Simulation summary

Calculations on Y6SbS4 in Cmcm with r2SCAN yield a width of the hyperbolic frequency range of 0.00 eV and a ⟨ε_2^inter⟩ (800–2500 nm) of 35.
Calculations on Ba5GeBr5 in C2/m with r2SCAN+rVV10 yield a width of the hyperbolic frequency range of 0.00 eV and a ⟨ε_2^inter⟩ (800–2500 nm) of 2.5.
With r2SCAN+rVV10, we obtain for CaLaRh in R-3m a width of the hyperbolic frequency range of 0.00 eV and a ⟨ε_2^inter⟩ (800–2500 nm) of 30.
Calculations on Y3NiAl5 in P-62m with r2SCAN yield a width of the hyperbolic frequency range of 0.00 eV and a ⟨ε_2^inter⟩ (800–2500 nm) of 28.
Calculations on BaCuSn2S4 in Cmcm with r2SCAN yield a width of the hyperbolic frequency range of 0.00 eV and a ⟨ε_2^inter⟩ (800–2500 nm) of 5.9.
Calculations on V2W3 in P-1 with r2SCAN yield a width of the hyperbolic frequency range of 0.00 eV and a ⟨ε_2^inter⟩ (800–2500 nm) of 41.
With r2SCAN+rVV10, we obtain for La6SeBr8 in R-3 a width of the hyperbolic frequency range of 1.05 eV and a ⟨ε_2^inter⟩ (800–2500 nm) of 5.7.
Calculations on La3Pd2Ag9 in Immm with r2SCAN yield a width of the hyperbolic frequency range of 0.00 eV and a ⟨ε_2^inter⟩ (800–2500 nm) of 41.
Calculations on Zr3Pt2CuAl3 in P-62m with r2SCAN yield a width of the hyperbolic frequency range of 0.03 eV and a ⟨ε_2^inter⟩ (800–2500 nm) of 42.
Calculations on Ti4PdSi in P4/mcc with r2SCAN yield a width of the hyperbolic frequency range of 0.00 eV and a ⟨ε_2^inter⟩ (800–2500 nm) of 45.
Calculations on MnAg2Zn4 in Cmmm with r2SCAN yield a width of the hyperbolic frequency range of 0.00 eV and a ⟨ε_2^inter⟩ (800–2500 nm) of 34.
Calculations on CaMgAu2Zn2 in P-3m1 with r2SCAN yield a width of the hyperbolic frequency range of 0.00 eV and a ⟨ε_2^inter⟩ (800–2500 nm) of 22.
With r2SCAN, we obtain for Zr4IrPd in Cmmm a width of the hyperbolic frequency range of 0.00 eV and a ⟨ε_2^inter⟩ (800–2500 nm) of 46.
With r2SCAN, we obtain for Nb7Mo5 in Cmmm a width of the hyperbolic frequency range of 0.00 eV and a ⟨ε_2^inter⟩ (800–2500 nm) of 34.
With r2SCAN, we obtain for Pd2SnBi in Pbcm a width of the hyperbolic frequency range of 0.00 eV and a ⟨ε_2^inter⟩ (800–2500 nm) of 56.
Calculations on Ta6Mo5Zn in Immm with r2SCAN yield a width of the hyperbolic frequency range of 0.00 eV and a ⟨ε_2^inter⟩ (800–2500 nm) of 56.